Formula & Space group & System & Functional & Remark & Result & experiment \\
\hline
Fd-3m YPt2(110) on R-3c Ba3W2O9(11-23) & - & - & r²SCAN+rVV10 with HSE06 band edges & this method failed a lab check: a barrier's change between two metals on one substrate & electron barrier height 0.81 eV; hole barrier height 4.11 eV & - \\
Ti$_{2}$ZrLuP$_{2}$ & I4mm, no. 107 & - & HSE06 & - & average volume per atom 17.0 A^3/atom & - \\
InMoHf$_{2}$ & P4/mmm, no. 123 & - & SCAN+rVV10 & - & average volume per atom 19.5 A^3/atom & - \\
double perovskite ScSr$_{2}$SbO$_{6}$ & P2$_{1}$/c, no. 14 & Mg-for-Sc substitution & r²SCAN with HSE06 band edges & - & full width at half maximum of the emission band at 300 K for electron capture at charge 0 0.65 eV & - \\
TlMoH2Cl8 & P-1 & - & r²SCAN+U+rVV10 & - & Mo magnetic moment 0.77 Bohr magnetons & - \\
Ca4BiS2 & Cmcm & - & r²SCAN+rVV10 & - & convex hull distance ΔE$_{hull}$ 78 meV/atom; cohesion energy 4.25 eV/atom; theoretical density 3.73 g/cm^3; formation enthalpy with spin-orbit coupling -1.735 eV/atom & - \\
Ir$_{3}$MoHf$_{4}$ & I4/mmm, no. 139 & - & HSE06 & - & average DOS within approximately ±0.2 eV of the Fermi level 0.289 states/eV per atom; polycrystalline shear modulus in the Voigt-Reuss-Hill approximation 85.03 GPa; E$_{VRH}$ 225.1 GPa; elastic tensor component C$_{11}$ 346.0 GPa; elastic tensor component C$_{12}$ 162.1 GPa; elastic tensor component C$_{13}$ 124.9 GPa & - \\
NiErSi$_{3}$ & Cmmm, no. 65 & - & r2SCAN & - & Er root mean square displacement (1D RMSD) at 0 K 0.031 Å; Ni root mean square displacement (1D RMSD) at 0 K 0.039 Å; Si root mean square displacement (1D RMSD) at 0 K 0.050 Å & - \\
Sn$_{2}$Ti$_{3}$ScN$_{2}$ & P3m1, no. 156 & - & r2SCAN & - & density of electronic states at ε$_{F}$ 0.58 per eV per atom & - \\
ZnTi$_{3}$N & Cmcm, no. 63 & - & r2SCAN & - & rigidity modulus 106 GPa; Young's modulus 260 GPa & - \\
GdPd₂Ge₂ & I4/mmm, no. 139 & - & r2SCAN & - & C11 175 GPa; C12 69.7 GPa; C13 107 GPa; C33 188 GPa; C44 49.0 GPa; C66 29.0 GPa & - \\
Pd$_{4}$Ni$_{12}$B & Cmcm, no. 63 & - & r2SCAN & - & theoretical bandgap energy 0.00 eV & - \\
ScPSe2S2 & P-1 & - & r²SCAN+rVV10 & - & convex hull distance ΔE$_{hull}$ 5 meV/atom; cohesion energy 4.20 eV/atom; theoretical density 3.48 g/cm^3 & - \\
FeSb$_{4}$O$_{12}$ & P1, no. 1 & - & r²SCAN+U & - & C24 13.8 GPa; C25 -1.8 GPa; C26 0.4 GPa; C34 17.4 GPa; C35 -0.1 GPa; C36 6.6 GPa & - \\
Ti4N3 & Cmmm & neutral Ti vacancy (4-fold site), 28-atom cell, N-rich & LDA & doubtful: it includes the strain energy of another functional's geometry & ΔE$_{f}$ 0.23 eV & - \\
ScAgAl & P-62m & - & r2SCAN & - & ρλ along the worst axis 113 ×10⁻¹⁶ Ω m² & - \\
AgZn2InTe4 & I-42m & start: r²SCAN & GW (G₀W₀@r²SCAN) & - & theoretical bandgap energy 1.64 eV & - \\
ordered Mg$_{0.5}$Zn$_{0.5}$Cu & P4/mmm, no. 123 & - & PBEsol & - & E$_{form}$ -0.07 eV/atom & - \\
Zr3Fe2Cu & P4/mmm & - & PBEsol & without LO-TO splitting & highest Γ-point phonon frequency 230 cm-1 & - \\
GaAgFr$_{2}$F$_{6}$ & Fm$\bar{3}$m, no. 225 & (111)-plane biaxial strain: -0.75% & HSE03 & without LO-TO splitting & highest Γ-point phonon frequency 499 cm-1 & - \\
Zn$_{16}$RuLa$_{2}$ & R3m, no. 160 & - & r2SCAN & - & L* value 84; a* -1; b* (CIELAB color) 4; CIE 1976 a,b chroma 4 & - \\
MgCdZn2Te4 & I-4 & - & r2SCAN & - & theoretical density 5.14 g/cm^3; energy relative to the most stable decomposition products 10 meV/atom; cohesion energy 2.53 eV/atom & - \\
IrCoMg$_{2}$As$_{2}$ & Ibam, no. 72 & - & r2SCAN & - & n(Co 3d) per atom summed over filled states 8.0; normalized first moment of the occupied Co 3d projected density of states about E$_{F}$ -2.02 eV; n(Ir 5d) per atom summed over filled states 8.2; normalized first moment of the occupied Ir 5d projected density of states about E$_{F}$ -3.18 eV; n(As 4s) per atom summed over filled states 1.7; normalized first moment of the occupied As 4s projected density of states about E$_{F}$ -12.18 eV & - \\
ScY$_{3}$O$_{6}$ & Ia$\bar{3}$, no. 206 & - & HSE06 & - & theoretical bandgap energy 5.37 eV & - \\
Hf$_{2}$LaBa$_{3}$O$_{9}$ & P$\bar{3}$m1, no. 164 & - & r2SCAN & - & density of electronic states at ε$_{F}$ 0.61 per eV per atom & - \\
Al$_{3}$Pt$_{12}$W & P4/mmm, no. 123 & Pb-for-Al substitution (site 1 of 2), site fraction 1/6 & TM & doubtful: it includes the strain energy of another functional's geometry & substitution energy 2.59 eV & - \\
Sc$_{5}$BiTe$_{4}$ & Immm, no. 71 & - & r²SCAN+rVV10 & - & imaginary part of the dielectric constant due to interband transitions at 0.5 eV 13; imaginary part of the dielectric constant due to interband transitions at 0.75 eV 5.7; imaginary part of the dielectric constant due to interband transitions at 1 eV 4.4; imaginary part of the dielectric constant due to interband transitions at 1.25 eV 4.8; imaginary part of the dielectric constant due to interband transitions at 1.5 eV 4.8; imaginary part of the dielectric constant due to interband transitions at 2 eV 5.7 & - \\
ordered K$_{1.5}$Na$_{1.5}$Bi & P$\bar{3}$m1, no. 164 & - & r²SCAN+rVV10, at 300 K with vibrations & - & equilibrium volume at 300 K (r2SCAN + phonons) 37.60 A^3/atom & - \\
BeZn$_{3}$S$_{4}$ & I$\bar{4}$2m, no. 121 & - & HSE06 & - & high-frequency dielectric constant 5.11; n 2.26; birefringence δ 0.006; optical reflectivity at photon energies below E$_{g}$ 0.150; electronic polarizability α$_{e}$ 20.0 Å³ per formula unit & - \\
Mg$_{2}$GeSe$_{4}$ & I$\bar{4}$2m, no. 121 & - & r²SCAN+rVV10 & - & electron effective mass in the ab plane 0.59 m_e; m$_{e}$* along c 0.47 m_e & - \\
α-PbO2-type magnesium fluoride & - & S-for-F substitution & r²SCAN with HSE06 band edges & further charges may be stable & emission FWHM at 300 K for hole capture in charge state -1 0.85 eV & - \\
ZrSiO4 & I41/amd & - & HSE06+BSE & - & ground-state direct-exciton binding energy 0.915 eV; optical gap (lowest bright exciton) 5.873 eV; refractive index n at 589 nm with electron-hole interaction 2.034 & refractive index = 1.952 (zircon, at 589 nm, mean refractive index) \\